Calculated properties

We ran r²SCAN on EuZrS3 [Pnma] (at 300 K) and found that its median phonon MFP for thermal transport is 18 nm, its thermal-conductivity-weighted median phonon group velocity is 2.4 km s⁻¹ and its median lifetime of heat-carrying phonons is 9.7 ps.
When AgGa5Se4S4 [P-42m, #111] (absolute temperature 300 K) is calculated with r²SCAN, the median phonon MFP for thermal transport is 29 nm, the thermal-conductivity-weighted median phonon group velocity is 1.7 km s⁻¹ and the median lifetime of heat-carrying phonons is 15 ps.
When dysprosium(III) chloride [Cmcm, #63] (absolute temperature 300 K) is calculated with r2SCAN+rVV10, the median phonon MFP for thermal transport is 25 nm, the thermal-conductivity-weighted median phonon group velocity is 2.2 km s⁻¹ and the median lifetime of heat-carrying phonons is 11 ps.
When CaHfWO6 [P-31c, #163] (absolute temperature 600 K) is calculated with r²SCAN, the median phonon MFP for thermal transport is 12 nm, the thermal-conductivity-weighted median phonon group velocity is 2.4 km s⁻¹ and the median lifetime of heat-carrying phonons is 4.0 ps.
When Ca2PdO4 [Pbam] (at 300 K) is calculated with r²SCAN, the median phonon MFP for thermal transport is 38 nm, the thermal-conductivity-weighted median phonon group velocity is 3.6 km s⁻¹ and the median lifetime of heat-carrying phonons is 9.6 ps.
We ran r²SCAN on perovskite CaZrS3 [Pnma] (at 300 K) and found that its median phonon MFP for thermal transport is 23 nm, its thermal-conductivity-weighted median phonon group velocity is 2.7 km s⁻¹ and its median lifetime of heat-carrying phonons is 6.9 ps.
When In2SiTe [I-42d] (at 300 K) is calculated with r2SCAN+rVV10, the median phonon MFP for thermal transport is 100 nm, the thermal-conductivity-weighted median phonon group velocity is 1.7 km s⁻¹ and the median lifetime of heat-carrying phonons is 55 ps.
When B6O [R-3m] (at 600 K) is calculated with r²SCAN, the median phonon MFP for thermal transport is 140 nm, the thermal-conductivity-weighted median phonon group velocity is 8.2 km s⁻¹ and the median lifetime of heat-carrying phonons is 14 ps.